First-principles data

When Mn13Si3 (P4mm) is calculated with r2SCAN, the ρ is 6.61 g/cm3, the energy above the convex hull of competing phases is 60 meV per atom, the cohesive energy per atom is 3.65 eV/atom and the DOS at the Fermi level is 0.61 per eV per atom.

We ran r2SCAN+rVV10 on a-Si0.79Al0.21O1.111N0.523 (remark: a learned potential made the glass) and found that its mass density is 2.70 g/cm3.

We ran r2SCAN+rVV10 on Pb3ZrO5 (P21/m) and found that its ρ is 8.37 g/cm3, its energy above the convex hull of competing phases is 26 meV per atom and its cohesive energy per atom is 5.37 eV/atom.

When Mn4Fe3Al (R-3m) is calculated with r2SCAN, the ρ is 6.76 g/cm3, the energy above the convex hull of competing phases is 147 meV per atom, the cohesive energy per atom is 3.76 eV/atom and the DOS at the Fermi level is 0.73 per eV per atom.

When In4S5 (I4/m) is calculated with r2SCAN, the ρ is 5.11 g/cm3, the energy above the convex hull of competing phases is 92 meV per atom, the cohesive energy per atom is 3.36 eV/atom and the DOS at the Fermi level is 0.20 per eV per atom.

We ran r2SCAN on ScInS2 (R-3m) and found that its ρ is 4.10 g/cm3 and its cohesive energy per atom is 4.58 eV/atom.